{"compound": "Al5Ir4W", "space_group": "P4/mmm", "method": "GGA-PBEsol", "unit cell volume (10 atoms) [Å³]": 136.7, "volume per atom [Å³]": 13.67}
{"compound": "SnPb2S3", "space_group": "P-3m1", "method": "DFT-LDA", "unit cell volume (Z = 1) [Å³]": 145.3}
{"compound": "Ga2In3ScN6", "space_group": "P3m1", "method": "r2SCAN meta-GGA", "unit cell volume [Å³]": 167.8, "number of atoms in the cell": 12}
{"compound": "PbTlOF", "space_group": "Pmc21", "method": "r²SCAN+rVV10", "unit cell volume (8 atoms) [Å³]": 160.3}
{"compound": "ordered MgHf0.5Zr0.5O3", "space_group": "Fm-3m", "method": "SevenNet-0 (machine-learned potential)", "unit cell volume (40 atoms) [Å³]": 551.8}
{"compound": "Ni2In-type SrF2", "method": "GGA-PBEsol", "unit cell volume (6 atoms) [Å³]": 83.18}
{"compound": "BiCdS2Cl", "space_group": "Pnma", "method": "MACE-MPA-0+D3(BJ) (machine-learned potential)", "unit cell volume [Å³]": 470.4, "number of atoms in the cell": 20}
{"compound": "Gd2Pd2O7", "space_group": "Fd-3m", "method": "HSE06 hybrid DFT", "unit cell volume (88 atoms) [Å³]": 1058}
{"compound": "Co4Rh5Ir", "space_group": "Cmmm", "method": "r2SCAN meta-GGA", "remark": "not the ground state; doubtful", "unit cell volume [Å³]": 260.3, "number of formula units Z": 2}
{"compound": "AlIrHfSr", "space_group": "F-43m", "method": "PET-MAD-S 1.6 (machine-learned potential)", "unit cell volume (Z = 4) [Å³]": 304.8, "volume per atom [Å³]": 19.05}
{"compound": "Ga2NP", "space_group": "P3m1", "method": "MACE-MPA-0 (machine-learned potential)", "unit cell volume [Å³]": 129.0, "number of formula units Z": 2}
{"compound": "Rb3MnSc3Te8", "space_group": "R-3m", "method": "r²SCAN+rVV10", "unit cell volume (hexagonal axes, 45 atoms) [Å³]": 1555}
{"compound": "Mo2W3La2N9", "space_group": "P4/mmm", "method": "r2SCAN meta-GGA", "unit cell volume (Z = 1) [Å³]": 197.0}
{"compound": "ZnHgTe2", "space_group": "P3m1", "method": "GGA-PBEsol", "unit cell volume [Å³]": 124.8, "number of formula units Z": 1, "volume per atom [Å³]": 31.19}
{"compound": "MnFe3", "space_group": "Pm-3m", "method": "GGA-PBEsol", "remark": "doubtful", "unit cell volume (Z = 1) [Å³]": 39.84}
{"compound": "MoP", "space_group": "P-6m2", "method": "r2SCAN meta-GGA", "unit cell volume (2 atoms) [Å³]": 28.84, "volume per atom [Å³]": 14.42}
{"compound": "VTiO3", "space_group": "R3c", "method": "GGA-PBE", "unit cell volume (hexagonal axes) [Å³]": 308.7, "number of formula units Z": 6}
{"compound": "cubic GaAs", "method": "RPBE+D3", "unit cell volume [Å³]": 189.0, "number of formula units Z": 4, "volume per atom [Å³]": 23.63}
{"compound": "Ta2K3AsSe11", "space_group": "Cc", "method": "r2SCAN meta-GGA", "unit cell volume (68 atoms) [Å³]": 1969, "volume per atom [Å³]": 28.95}
{"compound": "CuNaF4", "space_group": "P21", "method": "r²SCAN+rVV10", "unit cell volume [Å³]": 281.3, "number of formula units Z": 4, "volume per atom [Å³]": 11.72}
{"compound": "ZnMnS2", "space_group": "Pmc21", "method": "HSE06 hybrid DFT", "unit cell volume (Z = 2) [Å³]": 168.8}
{"compound": "Zn5La", "space_group": "P6/mmm", "method": "GGA-PBE", "unit cell volume [Å³]": 110.6, "number of formula units Z": 1, "volume per atom [Å³]": 18.43}
{"compound": "AlInSbBi", "space_group": "Pmm2", "method": "GGA-PBEsol", "unit cell volume (4 atoms) [Å³]": 133.0, "volume per atom [Å³]": 33.24}
{"compound": "ordered CdTe0.8S0.2", "space_group": "R3m", "method": "HSE06+D3", "unit cell volume (hexagonal axes, 30 atoms) [Å³]": 947.7}
{"compound": "Mg3Be4Se2Te5", "space_group": "R3m", "method": "GGA-PBEsol", "unit cell volume (hexagonal axes) [Å³]": 1039, "number of formula units Z": 3}
{"compound": "Y2VAsO8", "space_group": "I-4m2", "method": "GGA-PBEsol", "unit cell volume [Å³]": 315.0, "number of formula units Z": 2}
{"compound": "CdLi2Ge", "space_group": "Pmmn", "method": "r2SCAN meta-GGA", "unit cell volume (Z = 2) [Å³]": 133.8, "volume per atom [Å³]": 16.72}
{"compound": "CaO", "space_group": "Pm-3m", "method": "MACE-MPA-0 (machine-learned potential)", "unit cell volume [Å³]": 25.42, "number of atoms in the cell": 2, "volume per atom [Å³]": 12.71}
{"compound": "Cu2HfScAs3", "space_group": "R3m", "method": "r2SCAN meta-GGA", "unit cell volume (hexagonal axes) [Å³]": 376.7, "number of atoms in the cell": 21, "volume per atom [Å³]": 17.94}
{"compound": "TlAgSe2", "space_group": "I-4m2", "method": "GGA-PBEsol", "unit cell volume [Å³]": 190.3, "number of formula units Z": 2, "volume per atom [Å³]": 23.79}
{"compound": "VTi2Si6", "space_group": "C222", "method": "r2SCAN meta-GGA", "unit cell volume [Å³]": 242.3, "number of formula units Z": 2}
{"compound": "Hg2Co2Ta3", "space_group": "I4/mmm", "method": "r2SCAN meta-GGA", "unit cell volume [Å³]": 235.1, "number of formula units Z": 2}